Computed values

Task: estimate the r2SCAN result for In₈Se [I4/mmm].
Answer: shortest In–Se bond length 3.07 Å and In–In nearest-neighbor distance 3.25 Å

Task: estimate the r2SCAN+rVV10 result for NaTl₂Br₃ [Immm].
Answer: conduction-band effective mass 0.46 m0

Q: What does HSE06 give for BaIn₂Te₄ [Cccm]?
A: The computed band-gap energy is 1.65 eV.

Task: estimate the PBEsol result for GdGeO [C2/m] (on the lattice of GdSiO).
Answer: mean nearest-neighbor separation 2.326 Å and average Ge-site bond length (3 nearest neighbors) 2.458 Å

Q: What does r2SCAN+rVV10 and HSE06 give for CuCdCl4·4H2O [P-1]?
A: The max. polar LO freq. is 3674 cm-1.

Task: estimate the r2SCAN+U result for WP₄O₁₂ [C2/m].
Answer: electric field gradient V_zz at W 24.6 ×10²¹ V/m² and asymmetry parameter of the electric field gradient at W 0.57

Task: estimate the r2SCAN+U result for MnTaWO₆ [P4₂nm] (at 600 K).
Answer: median mean free path (MFP) of heat-conducting phonons 15 nm, median phonon group velocity (heat-carrying modes) 2.9 km/s and median heat-carrier lifetime 3.9 ps

Q: What does r2SCAN+rVV10 give for Sr₅P₄ [Cmce]?
A: The conduction-band effective mass is 1.20 m0.

Task: estimate the r2SCAN+rVV10 result for an isolated Pd impurity in Tb₄Sb₃ [I-43d] (remark: it replaces Sb).
Answer: heat of solution ΔH_sol at the solubility limit 0.50 eV and volume change -5.1 Å³ per solute atom

Task: estimate the r2SCAN result for the (1 0 0) surface of FeZn₁₃ [C2/m] (outermost layer Zn, subsurface 2 Zn).
Answer: local magnetic moment of the topmost Fe atoms 2.40 μ_B

Q: What does PET-OMAD-S+D3(BJ) (machine-learned potential) give for AlInV2O8 [C2/m]?
A: The G_VRH is 50.93 GPa, the Young's modulus (Voigt–Reuss–Hill average) is 129.5 GPa, the max. Γ phonon freq. (computed cell) is 957.1 cm-1, the ΔH_mix relative to InVO₄ (Cmcm) and AlVO₄ (Cmcm) is -0.921 meV atom⁻¹, the Poisson's ratio (Voigt–Reuss–Hill average) is 0.271 and the longitudinal sound velocity v_l (polycrystalline) is 6.119 km/s.

Q: What does HSE06 give for AcZrSbO₆ [P-31c]?
A: The computed band-gap energy is 5.18 eV.